baddeleyite-type HfO2, W_Hf–O_i pair; PBE0 (remark: W_Hf–O_i(-2) is lower with its parts further apart); trap level Et − Ev (-1/-2) 4.80 eV
Sr2O(CN2) in R-3m, Y on Sr's site; r²SCAN with HSE06 band edges (remark: further charges may be stable); trap level Et − Ev (+1/-1) 4.61 eV; trap depth Ec − Et (+1/-1) 0.30 eV
CuPt-ordered In2AsP, Mg_In defect, Wyck. 3a, frac. coords. 0 0 0.5; DFT-HSE06; trap level Et − Ev (0/-1) 0.02 eV; trap depth Ec − Et (0/-1) 0.81 eV
MgGeN2 in I-42d, Ge_N defect; r²SCAN with HSE06 band edges; trap level Et − Ev (+3/+1) 0.90 eV; trap depth Ec − Et (+3/+1) 3.06 eV; trap level Et − Ev (+1/0) 1.61 eV; trap depth Ec − Et (+1/0) 2.35 eV; trap level Et − Ev (0/-1) 2.79 eV; trap depth Ec − Et (0/-1) 1.17 eV
Cd4Te3S in Pmm2, F_S defect; DFT-HSE06 (remark: further charges may be stable); trap level Et − Ev (+1/-1) 1.25 eV; trap depth Ec − Et (+1/-1) 0.10 eV
MoW2Se2S4 in P-6m2, Nb_W defect; r²SCAN+rVV10 with HSE06 band edges; trap level Et − Ev (0/-1) 0.11 eV; trap depth Ec − Et (0/-1) 1.37 eV
BaOHI in Pnma, Vac_O defect; r²SCAN+rVV10 with HSE06 band edges; trap level Et − Ev (+2/0) 1.43 eV; trap depth Ec − Et (+2/0) 3.84 eV
Al2Ag2TeSe3 in C2, F_Se defect, 4c (0.25, 0.27, 0.71); r²SCAN+rVV10 with HSE06 band edges; trap level Et − Ev (+1/-1) 1.39 eV; trap depth Ec − Et (+1/-1) 0.81 eV